DFT results

At the HSE06+D3 level, N2O (Pnma) shows a length of lattice vector a of 6.098 Å, a cell parameter along the b axis of 5.770 Å, a c-axis lattice parameter of 5.476 Å, a calculated density of 1.517 g/cm^3, an avg. NN distance rNN of 1.146 Å and a shortest bond length from N to its first coordination sphere of 1.125 Å. In the lab, N2O (solid, Pa-3) shows a density of 1.605 g/cm³ (78 K). According to DFT-r2SCAN, Ca8PdAu2 (C2/m, No. 12) has a hyperbolic bandwidth of 0.00 eV and an average interband contribution to Im(ε) in the 800–2500 nm range of 34. At the BEEF-vdW level, CsRb3Co2O4 (Amm2, No. 38) shows a magnetization M of 0.60 μB per atom. According to DFT-r2SCAN, CaZn2Ga3 (P6/mmm, No. 191) has a ratio of absorption cross-section to particle volume for a small sphere suspended in water at wavelengths of 400 to 700 nm of 9.9 μm²/μm³ and a ratio of absorption cross-section to particle volume for a small sphere suspended in water at wavelengths of 700 to 1350 nm of 3.6 μm²/μm³. According to r2SCAN+rVV10, Cs2OsCl5F (I4mm, No. 107) has a maximum spin moment within an atomic sphere of 0.92 μB. According to HSE06 with spin–orbit coupling, GaN/In0.1875Al0.125Ga0.6875N on GaN(0001) (remark: this method failed a lab check: barrier for holes) has a valence band lineup (GaN measured from In0.1875Al0.125Ga0.6875N) of -0.113 eV. At the r2SCAN with HSE06 band edges level, a N substitutional on O in two-layer pseudowollastonite (CaSiO3) (C2/c, No. 15) (site 8f at 0.11 0.31 0.75) (remark: further charges may be stable) shows an emission FWHM at room temperature for electron capture in charge state 0 of 0.80 eV. According to HSE06 with spin–orbit coupling, holes in the valence band of SrYCuTe3 (Cmcm, No. 63) has an absolute Seebeck coefficient S(T = 300 K) at doping level N = 1e+18 cm⁻³ of 375 uV/K, an absolute Seebeck coefficient S(T = 300 K) at doping level N = 1e+19 cm⁻³ of 194 uV/K, an absolute Seebeck coefficient S(T = 300 K) at doping level N = 1e+20 cm⁻³ of 86 uV/K and an absolute Seebeck coefficient S(T = 300 K) at doping level N = 1e+21 cm⁻³ of 22 uV/K. At the DFT-r2SCAN level, CaY2Rh9 (R-3m, No. 166) shows a N(EF) of 0.98 per eV per atom. According to r2SCAN+rVV10, beta-BeO has an E_form of -3.00 eV per atom. Experimentally, BeO (bromellite, P63mc) has a formation enthalpy of -598.7 kJ/mol, or -3.1027 eV/atom (298 K). At the r2SCAN with spin–orbit coupling level, Ni3Pd3Se8 (R-3m) shows an orbital magnetic moment of palladium with spins along c of 0.004 μB and an orbital moment of Pd for a-axis magnetisation of 0.005 μB. According to r2SCAN+rVV10, CaPb2Cl6 (P42/mnm, No. 136) has a mean atoms-in-molecules (AIM) charge on Ca of 1.61 e, a mean atoms-in-molecules (AIM) charge on Pb of 1.37 e and a mean atoms-in-molecules (AIM) charge on Cl of -0.72 e. At the DFT-HSE06 level, BaLa2O4 (Fd-3m, No. 227) shows an atomic volume of 20.5 A^3/atom. At the DFT-r2SCAN level, Y2Cu4AuGa3 (P-4m2, No. 115) shows an interband part of Im ε(ω) at a photon energy of 3 eV of 7.4 and an interband part of Im ε(ω) at a photon energy of 5 eV of 7.4. According to r2SCAN+rVV10, cubic MgAl2O4 (100) grown on tetragonal AlInAs2 (112) [zincblende (110)], lattice match 4 has a d_min (film–substrate) of 1.78 Å. According to r2SCAN+rVV10, MoTiSe4 (P-6m2) has an E_form of -0.95 eV per atom. According to r2SCANh, Co4Nb2O9 (P-3c1, No. 165) has an E_form of -2.13 eV per atom. According to r2SCAN+rVV10 with HSE06 band edges, trigonal Sb2Te (0001)/tetragonal FeGa3 (111) (remark: this method failed a lab check: a barrier's change between two metals on one substrate) has a φBn of 0.29 eV and a φBp of 0.63 eV. According to DFT-r2SCAN, YbNiSi2 (Cmcm, No. 63) has a principal component of the electric field gradient at the nickel site of 0.65 ×10²¹ V/m², a Ni quadrupolar asymmetry parameter ηQ of 0.07, an abs(CQ) for Ni of 2.56 MHz and a highest Ni NQR frequency of 1.28 MHz. At the r2SCAN+U+rVV10 shifted to the HSE06 gap level, K2VCl4 (I4/mmm) shows an ordinary index no at 589 nm (E ⊥ c) of 1.69 and a n (E ∥ c, λ = 589 nm) of 1.68. At the DFT-r2SCAN level, FeSi3 (P21/m, No. 11) shows an E_form of -0.09 eV per atom. At the DFT-r2SCAN level, NpAmO5 (C2/c, No. 15) shows a nearest-neighbour Np–O distance of 1.99 Å and a nearest-neighbour Am–O distance of 2.12 Å. At the r2SCAN+rVV10 and r2SCAN level, AgGaSnTe4 (I-4, No. 82) shows a stiffness coefficient c16 of -1.0 GPa. At the DFT-r2SCAN level, AuAg3 (I4/mmm, No. 139) (-3% biaxial strain in the (001) plane) shows a length of lattice vector a of 3.986 Å, a c-axis lattice parameter of 8.575 Å, a calculated density of 12.69 g/cm^3, an avg. NN distance rNN of 2.818 Å, a shortest bond length from Ag to its first coordination sphere of 2.818 Å and a maximum distance from Ag to its first-shell neighbors of 2.927 Å. According to DFT-r2SCAN, SrAu10Ge2 (Fmmm, No. 69) has a principal component of the electric field gradient at the strontium site of 2.92 ×10²¹ V/m², a Sr quadrupolar asymmetry parameter ηQ of 0.60, an abs(CQ) for Sr of 21.6 MHz, a highest Sr NQR frequency of 3.49 MHz, a principal component of the electric field gradient at the germanium site of 4.02 ×10²¹ V/m² and a Ge quadrupolar asymmetry parameter ηQ of 0.90. At the r2SCAN with HSE06 band edges level, a vanadium substitutional on Ge in GeSi3O8 (P3221, No. 154) shows an E_ZPL (electron capture, initial charge +1) of 3.59 eV, a dFC (electron capture, initial charge state +1) of 1.06 eV, a mean phonon energy ħω for electron capture at q = +1 of 120 meV, a lower bound to the Huang-Rhys S factor for electron capture at a centre in charge state +1 of 8.9, a classical nonradiative multiphonon (NMP) barrier for electron capture in charge state +1 of 1.51 eV and a peak photon energy emitted if electron capture by the +1 charge state is radiative of 2.53 eV. At the r2SCAN with spin–orbit coupling level, C8H16BrCoN4O5 (P21/m, No. 11) shows an energy separation of the spin-split valence bands of 0.00 meV, a valence-band linear Rashba/Dresselhaus spin-splitting coefficient of 0.00 eV Å, a SOC-induced conduction-band spin splitting of 0.00 meV and a spin-splitting coefficient α for conduction electrons of 0.00 eV Å. According to DFT-r2SCAN, TiPd12Sb3 (P4/mmm) has an interband part of Im ε(ω) at a photon energy of 0.5 eV of 55, an interband part of Im ε(ω) at a photon energy of 0.75 eV of 46, an interband part of Im ε(ω) at a photon energy of 1 eV of 39, an interband part of Im ε(ω) at a photon energy of 1.25 eV of 29, an interband part of Im ε(ω) at a photon energy of 1.5 eV of 35 and an interband part of Im ε(ω) at a photon energy of 2 eV of 33. At the DFT-r2SCAN level, Sr2Ni2Ge (C2/c, No. 15) shows a real part of the dielectric constant at a wavelength of 633 nm of -1.8 and an ε2 at 633 nm of 15. According to RPBE, the (10-11) NiIn3 surface (P-3m1, No. 164) (remark: relaxed again to a volume 8% larger than its try's) has a RPBE adsorption energy of H of 0.17 eV. According to r2SCAN+U, MnV2O6 (C2/m, No. 12) has a m*_DOS (electrons) of 7.5 m₀, an electron effective density of states (Nc) at room temperature of 5.1e+20 per cm³, a spacing of the two lowest conduction bands in the spin channel of the CBM of 0.01 eV, an energy separation to the opposite-spin conduction band minimum of 0.22 eV, an effective mass of a hole (m*h) of 7.3 m₀ and a density-of-states mass md* for holes of 7.4 m₀. According to DFT-HSE06, Na2CeNpCl8 (P-1) has a maximum absolute site-projected moment within Np spheres of 3.68 μB and a maximum absolute site-projected moment within Ce spheres of 0.98 μB.